HfZr2PtAu2Al3 (space group Amm2), In substituting for Au, 1 in 8
functional: HSE06
N(E) within ~0.4 eV of E_F: 0.251 states/eV per atom

Bi1 Mn4 Pt4 Sb3 (space group P-43m)
functional: PBEsol
N(E) within ~0.4 eV of E_F: 0.300 states/eV per atom
spin polarisation in the vicinity of the Fermi level: 63.87 %
modulus of rigidity (Hill average): 28.68 GPa
Young's modulus (Voigt–Reuss–Hill average): 79.71 GPa
elastic stiffness coefficient c11: 146.7 GPa
elastic stiffness coefficient c12: 107.5 GPa

P1 Pd5 Sn1 (space group P4/mmm), Ge on the Sn site (GeSn), 1 out of 4
functional: r2SCAN+SOC
N(E) within ~0.4 eV of E_F: 0.393 states/eV per atom

Al8 Ca3 Y1 (space group P3m1), Sn on the Al site (SnAl) (site 3 of 4), 1 out of 24
functional: TASK
N(E) within ~0.4 eV of E_F: 0.441 states/eV per atom

Se8 Ta2 W1 Zr1 (space group P3m1)
functional: rVV10
N(E) within ~0.4 eV of E_F: 0.486 states/eV per atom
modulus of rigidity (Hill average): 20.36 GPa
Young's modulus (Voigt–Reuss–Hill average): 53.10 GPa
elastic stiffness coefficient c11: 134.7 GPa
elastic stiffness coefficient c12: 48.78 GPa
elastic stiffness coefficient c13: 11.82 GPa

pyrite-type silicon diarsenide
functional: r²SCAN
N(E) within ~0.4 eV of E_F: 0.154 states/eV per atom

Y6Pt3Al2Ga (space group C2)
functional: PBEsol
N(E) within ~0.4 eV of E_F: 0.821 states/eV per atom
modulus of rigidity (Hill average): 28.36 GPa
Young's modulus (Voigt–Reuss–Hill average): 76.49 GPa
largest normal-mode wavenumber at the simulation cell's Brillouin-zone center: 300.7 cm-1
mixing energy relative to Y2PtAl and Y2PtGa in the Amm2 structure: -2.533 meV/atom
ν_VRH: 0.349

cobalt arsenide sulfide (space group Pmn21), neutral interstitial S (S_i), simulation box of 24 atoms
functional: HSE06
N(E) within ~0.4 eV of E_F: 0.135 states/eV per atom
spin polarisation in the vicinity of the Fermi level: 77.52 %
net magnetic moment of the simulation cell (spin only): 2 Bohr magnetons
maximum site-projected spin moment: 1.061 Bohr magnetons

CsRbCd2SbAs (space group Imm2)
functional: LDA
N(E) within ~0.4 eV of E_F: 0.107 states/eV per atom

Ga1 Mg1 O4 V1 (space group Imma)
functional: LDA+U
N(E) within ~0.4 eV of E_F: 0.239 states/eV per atom
spin polarisation in the vicinity of the Fermi level: 100 %
maximum site-projected spin moment: 1.842 Bohr magnetons

T′-La2CuO4 (space group I4/mmm), Nb substituting for La, 1 in 10
functional: HSE12
N(E) within ~0.4 eV of E_F: 0.071 states/eV per atom

In4 N1 Sb3 (space group Pmm2)
functional: LDA
N(E) within ~0.4 eV of E_F: 0.205 states/eV per atom

Ge1 Pb3 Ti8 (space group Imm2)
functional: PBEsol
N(E) within ~0.4 eV of E_F: 1.011 states/eV per atom
mixing energy relative to Ti2Ge and Ti2Pb in the P63/mmc structure: 13.46 meV/atom

Ni7 V6 (space group R-3m)
functional: r²SCAN
N(E) within ~0.4 eV of E_F: 1.005 states/eV per atom
spin polarisation in the vicinity of the Fermi level: 12.56 %
maximum site-projected spin moment: 1.631 Bohr magnetons

Au1 Co1 Cu1 Sn3 (space group P-3m1)
functional: HSE06
N(E) within ~0.4 eV of E_F: 0.357 states/eV per atom

Ti3TaAl2N2 (space group P-3m1), -1% uniaxial strain along [11-20]
functional: r²SCAN
N(E) within ~0.4 eV of E_F: 0.364 states/eV per atom
strain energy: 1.343 meV/atom
uniaxial normal stress (compression negative): -3.116 GPa

A15 Mo3Al (space group Pm-3n), Ag substituting for Mo, 1 in 24
functional: r2SCAN+SOC
N(E) within ~0.4 eV of E_F: 0.516 states/eV per atom

PtNb2S4Se2 (space group C2/m)
functional: r²SCAN
N(E) within ~0.4 eV of E_F: 0.153 states/eV per atom

ordered AgSn1.5Ge0.5Te3 (space group C2/m)
functional: SOGGA
N(E) within ~0.4 eV of E_F: 0.355 states/eV per atom